V$_6$RhSn (space group Pm$\bar{3}$) by r²SCAN -> ⟨V$_{Bader}$⟩(V) 11.9 Å^3, ⟨V$_{Bader}$⟩(Rh) 20.9 Å^3, ⟨V$_{Bader}$⟩(Sn) 21.6 Å^3
MgS$_2$ (space group Pa$\bar{3}$) by G0W0+BSE -> electron–hole binding energy of the lowest direct excitonic state 0.631 eV, spectral position of the lowest-energy bright exciton 3.959 eV, index of refraction n at a wavelength of 589 nm accounting for electron-hole attraction 2.322
ZnTe, neutral missing zinc atom (V$_\text{Zn}$), Zn-rich limit by r2SCAN+rVV10 -> unrelaxed defect formation energy 2.78 eV, change in total magnetization 0.0 μB
La$_2$Ag$_2$Al$_3$ (space group C2/m) by TM -> mean density of states in a window of roughly ±0.4 eV centred on E$_F$ 0.642 states/eV per atom
PNSe (space group P3$_2$) by r2SCAN+D4 -> calculated minimum direct energy gap 2.287 eV
B$_5$P$_2$AsSb$_2$ (space group Imm2) by GGA-PBEsol -> mean atomic volume 14.3 Å3/atom
SrAuAl6 (space group P4/mmm) by r²SCAN -> formation energy per atom -0.34 eV per atom
tetragonal CeCs₂Se₂Cl₂ (space group I4/mmm, #139) by r2SCAN+rVV10 -> formation energy per atom -2.06 eV per atom
C-type GaP$_3$O$_9$ (space group Cc) by r²SCAN -> m$_e$*[100] 0.53 m_0, electron effective mass along [010] 0.54 m_0, m$_e$* (⊥ ab) 0.57 m_0
BaAu$_2$P$_4$ (space group Fddd), -1% isotropic strain within the (010) plane by GW (G0W0@PBE) (remark: doubtful: the k-points may have missed a band edge, or a crossing of bands) -> calculated band gap E$_g$ 0.64 eV
ordered AlSb$_{0.5}$As$_{0.5}$ (space group P$\bar{4}$m2), neutral missing arsenic atom (V$_\text{As}$), As-rich limit by r2SCAN+rVV10 -> defect formation energy 4.35 eV
ordered LiTa$_{0.5}$Nb$_{0.5}$O$_3$ (space group R3), lithium antisite on the niobium site (Li$_\text{Nb}$) by r2SCAN, against HSE06's band edges -> donor CTL below the CB minimum 3.41 eV, acceptor ionisation energy (E$_A$ − E$_V$) 1.97 eV, energy separation between the deepest defect level and the nearest band edge 1.97 eV